DFT results

r2SCAN+rVV10 gives Sn4SiS6 (Cc) a unit cell volume (44 atoms) of 1140 Å³.
r2SCAN+D4 gives CuC2NH2Br (P-1) a cell volume (Z = 2) of 187.6 Å³.
PET-OMat-S (machine-learned potential) gives AuAgPd2In2 (P3m1) a unit cell volume (Z = 1) of 108.2 Å³ and a volume per atom of 18.04 Å³.
PET-OMat-S (machine-learned potential) predicts that Rb2ZnCl4 (I4/mmm) has a conventional cell volume (14 atoms) of 416.4 Å³.
DFT-PBEsol predicts that Ti2Ni2Pd (C2/m) has a volume of the conventional unit cell of 132.2 Å³ and a number of atoms in the cell of 10.
r2SCAN+rVV10 gives Sr5Al2F16 (Ccce) a volume of the conventional unit cell (Z = 4) of 1292 Å³ and a volume per atom of 14.04 Å³.
TM gives Co3Al2Ga (P-3m1) a volume of the conventional unit cell of 67.67 Å³ and a number of formula units Z of 1.
DFT-HSE06 gives B2Al2P3Sb (Cm) a unit-cell volume (16 atoms) of 279.1 Å³.
DFT-r2SCAN gives ScZrB4 (P6/mmm) a volume of the conventional unit cell (Z = 1) of 61.02 Å³.
DFT-r2SCAN predicts that PbMgSnSe3 (Imm2) has a cell volume V (12 atoms) of 312.7 Å³.
DFT-HSE06 predicts that TaNbMoP3 (R3) has a unit-cell volume (hexagonal axes, Z = 3) of 272.3 Å³.
SevenNet-0 (machine-learned potential) predicts that Ba2SnTiO6 (P4mm) has a conventional cell volume of 140.7 Å³ and a number of formula units Z of 1.
DFT (LDA) predicts that Ti2HfGa5 (I4mm) has a cell volume (16 atoms) of 250.4 Å³.
r2SCAN+rVV10 predicts that defect chalcopyrite ZnGa2Te4 has a unit cell volume (Z = 2) of 423.1 Å³ and a volume per atom of 30.22 Å³.
DFT-PBE predicts that Ba2CaMoO6 (Fm-3m) has a conventional cell volume (40 atoms) of 604.6 Å³ and a volume per atom of 15.12 Å³.
DFT-PBE gives Na4CuTl3 (P-4m2) a volume of the unit cell of 202.8 Å³, a number of atoms in the cell of 8 and a volume per atom of 25.34 Å³.
DFT-r2SCAN gives RbTlSe2 (I4/mcm) a cell volume V (16 atoms) of 508.2 Å³ and a volume per atom of 31.76 Å³.
DFT-HSE06 predicts that RbMoSbO6 (Ima2) has a volume of the conventional unit cell of 556.6 Å³, a number of atoms in the cell of 36 and a volume per atom of 15.46 Å³.
DFT-PBE predicts that Ga2TiO5 (C2/c) has a cell volume V of 336.9 Å³, a number of atoms in the cell of 32 and a volume per atom of 10.53 Å³.
r2SCAN+rVV10 predicts that W3SSe5 (Cm) has a unit cell volume of 372.3 Å³ and a number of formula units Z of 2.
r2SCAN+SOC gives Ag2CdPbS2Se2 (Fmm2) a unit-cell volume (32 atoms) of 861.5 Å³ and a volume per atom of 26.92 Å³.
vdW-DF-cx gives ZrCl4 (P2/c) a unit-cell volume of 272.0 Å³, a number of formula units Z of 2 and a volume per atom of 27.20 Å³.
DFT-r2SCAN predicts that ScTa2Al4 (I4/mmm) has a volume of the conventional unit cell (Z = 2) of 246.9 Å³.
DFT-r2SCAN gives Ti3Ta3Al2C4 (P-3m1) a conventional cell volume of 155.0 Å³ and a number of formula units Z of 1.